Benchmark for cubic ZrC

C11: calculated: HSE06 495 GPa; rev-vdW-DF2 484 GPa; SCAN 475 GPa; PET-OMat-S (machine-learned potential) 448.6 GPa; PBE0 500 GPa; r2SCAN 473.4 GPa; LDA 523 GPa; PET-MAD-S 1.6 (machine-learned potential) 450.6 GPa; PBEsol 499 GPa; PBE+D3 497 GPa; PBE 462 GPa; r2SCANh 484 GPa; HSE06+D3 546 GPa; BEEF-vdW 463 GPa | measured: 472 GPa (cubic, single crystal, 298 K); 470 GPa (rock salt (B1))
Shear modulus: calculated: B3LYP 171 GPa; optB86b-vdW 167 GPa; revPBE+D3 175 GPa; r2SCAN 172 GPa; PBE0 184 GPa; HSE06 182 GPa; PBE 163.3 GPa; LDA 177 GPa; PET-OMAD-S (machine-learned potential) 141.1 GPa; vdW-DF2 147 GPa; MS2 174 GPa; SCAN 171 GPa; r2SCAN+D4 174 GPa; OFR2 172 GPa | measured: 170 GPa (single crystal)
C44: calculated: SevenNet-0 (machine-learned potential) 124.2 GPa; PET-OMat-S (machine-learned potential) 145 GPa; PBE 153.6 GPa; vdW-DF3-opt2 153 GPa; AM05 155.4 GPa; r2SCANh 173 GPa; MS2 161 GPa; WC 158.2 GPa; LDA 159 GPa; HSE06 175 GPa; revTPSS 153 GPa; PBE0 177 GPa; vdW-DF-cx 153 GPa; PBEsol 155.7 GPa | measured: 160 GPa (rock salt (B1))
Thermal expansion at 300 K: calculated: PBE 5.9 10⁻⁶/K; r2SCAN, quasi-harmonic to first order 5.8 10⁻⁶/K; PBEsol 5.445 10⁻⁶/K; PET-OMAD-S (machine-learned potential) 4.38 10⁻⁶/K; a learned potential, quasi-harmonic to first order, on a structure that the potential relaxed and DFT didn't 5.3 10⁻⁶/K; r2SCAN 5.8 10⁻⁶/K; PBEsol, quasi-harmonic to first order 5.6 10⁻⁶/K; r2SCAN, fully quasi-harmonic 6 10⁻⁶/K; PBEsol, fully quasi-harmonic 5.7 10⁻⁶/K | measured: 6.74 10⁻⁶/K (face-centred cubic, ceramic); 6.7 10⁻⁶/K (face-centred cubic, 293 to 873 K); 6.66 10⁻⁶/K (cubic)
C12: calculated: optB86b-vdW 102 GPa; PBE 103.8 GPa; PBEsol 105.7 GPa; RPBE 101 GPa; optB88-vdW 103 GPa; OFR2 102 GPa; HSE06 109 GPa; PBE0 108 GPa; LDA 109.5 GPa; r2SCAN+rVV10 108.6 GPa; MS2 102 GPa; LAK 106 GPa; r2SCAN 109.1 GPa; revTPSS 97.4 GPa | measured: 100 GPa (rock salt (B1)); 98.7 GPa (single crystal, 298 K, carbon-deficient, ZrC0.89 to ZrC0.94); 99 GPa (rock salt, single crystal)
Heat capacity at 300 K: calculated: PBEsol, quasi-harmonic to first order, at constant pressure 38 J/(K mol ZrC); PBEsol, quasi-harmonic to first order, at constant pressure, with the electrons' part, if any 38 J/(K mol ZrC); PET-OMAD-S (machine-learned potential) 38.22 J/(K mol ZrC); a learned potential, quasi-harmonic to first order, at constant pressure, without any electrons' part, on a structure that the potential relaxed and DFT didn't 37.4 J/(K mol ZrC); r2SCAN, quasi-harmonic to first order, at constant pressure, with the electrons' part, if any 38.4 J/(K mol ZrC); PBEsol 37.9 J/(K mol ZrC); r2SCAN, quasi-harmonic to first order, at constant pressure 38.4 J/(K mol ZrC); r2SCAN 38.18 J/(K mol ZrC); PBE 38.52 J/(K mol ZrC) | measured: 37.899 J/(mol K) (heat capacity, single crystal, 298.15 K)
Longitudinal speed of sound: calculated: vdW-DF2 7.97 km/s; PBEsol, from the elastic constants 8.3 km/s; PBEsol 8.309 km/s; r2SCAN+D4 8.4 km/s; LDA 8.396 km/s; vdW-DF3-opt2 8.28 km/s; HSE06 8.514 km/s; PBE 8.198 km/s; r2SCAN+D3(BJ)-ATM 8.419 km/s; OFR2 8.35 km/s; PET-MAD-S 1.6 (machine-learned potential) 8.01 km/s; AM05 8.299 km/s; SevenNet-l3i5 (machine-learned potential) 8.069 km/s; r2SCAN 8.38 km/s | measured: 8.24 km/s (298 K)